Computed values

crystal	space group	functional	remark	result
alpha-Ga₂O₃	-	HSE06	-	conventional cell volume (hexagonal axes, Z = 6) 288.9 Å³
PtGe	P2₁3	PET-OMat-S (machine-learned potential)	-	unit-cell volume 134.9 Å³; number of atoms in the cell 8
B1 MgSe	-	r2SCAN	-	cell volume V 163.1 Å³; number of atoms in the cell 8; volume per atom 20.39 Å³
MoO(OH)	R3m	r2SCAN+U	-	cell volume V (hexagonal axes) 125.9 Å³; number of atoms in the cell 12
Na₂₄Er₇LuBr₄₈	P-1	r2SCAN+rVV10	-	cell volume 2262 Å³; number of atoms in the cell 80
orthorhombic PtSi	-	HSE06	-	unit cell volume 119.3 Å³; number of formula units Z 4
Hf₃Sb	Pm-3m	PBEsol	-	unit-cell volume 83.12 Å³; number of formula units Z 1; volume per atom 20.78 Å³
Sc₄RuIr₂	R-3m	r2SCAN	-	volume of the unit cell (hexagonal axes, 21 atoms) 389.1 Å³
EuRhSi	Pnma	PBE+U	-	volume of the unit cell (Z = 4) 233.4 Å³
Sc₈AgAu₃Hg₂Al₂	Cm	HSE06	-	conventional cell volume 645.7 Å³; number of formula units Z 2; volume per atom 20.18 Å³
BaSrCoWO₆	F-43m	r2SCAN+U	-	cell volume V (40 atoms) 519.2 Å³
GaSn₂TaO₆	R3	r2SCAN	-	volume of the unit cell (hexagonal axes, Z = 3) 498.0 Å³; volume per atom 16.60 Å³
WRu2	Pnma	r2SCAN	-	cell volume 171.5 Å³; number of atoms in the cell 12
tungstenite (WS₂)	P6₃/mmc	GFN1-xTB (tight binding)	doubtful: it relaxed to a cell whose proportions differ from the given one's by over 8%	conventional cell volume (Z = 2) 102.5 Å³; volume per atom 17.08 Å³
Na₂O	R-3m	PBEsol	-	unit cell volume (hexagonal axes, 18 atoms) 298.1 Å³
SrLaAgSe3	Cmcm	r2SCAN	-	cell volume V (24 atoms) 667.3 Å³
CsCl-type RhAl	-	PET-OMat-S (machine-learned potential)	-	unit cell volume (2 atoms) 27.01 Å³
wurtzite CdO	-	PBEsol	-	unit cell volume 64.88 Å³; number of formula units Z 2
Ca₃YTe₄	Cmmm	HSE06	-	cell volume (16 atoms) 498.7 Å³
Rb₃Au₃Bi₂	R-3m	r2SCANh	-	unit cell volume (hexagonal axes) 829.9 Å³; number of atoms in the cell 24
Sr₄IrAu	P4/mmm	HSEsol	-	unit cell volume 198.9 Å³; number of formula units Z 1; volume per atom 33.14 Å³
defect chalcopyrite ZnGa₂Te₄	-	PBE	-	cell volume V (14 atoms) 442.4 Å³
TiS₂	P2₁/c	LDA	-	unit-cell volume 200.9 Å³; number of formula units Z 4
Pt₃B	P6₃22	OFR2	-	unit-cell volume 108.5 Å³; number of atoms in the cell 8
Rb₄TeSSe₄	Cm	MACE-MPA-0 (machine-learned potential)	-	unit cell volume 740.8 Å³; number of formula units Z 2
PdSn2	I41/acd	optB88-vdW	-	volume of the conventional unit cell 1083 Å³; number of atoms in the cell 48
columbite CoNb₂O₆	-	PBE0	-	cell volume V 408.2 Å³; number of formula units Z 4; volume per atom 11.34 Å³
SrS₃	P-42₁m	PBEsol	-	volume of the conventional unit cell (8 atoms) 170.2 Å³
Al₅As₄Sb	Imm2	HSE06	-	unit cell volume 480.9 Å³; number of formula units Z 2
PuPd₂Si₂	I4/mmm	MACE-MPA-0 (machine-learned potential)	not the ground state	volume of the unit cell (10 atoms) 174.1 Å³
CdAu₂GeTe₄	I-4	r2SCAN+rVV10	-	unit cell volume 496.6 Å³; number of atoms in the cell 16
SrRu2Sn2	I4/mmm	r2SCAN	-	conventional cell volume 229.3 Å³; number of formula units Z 2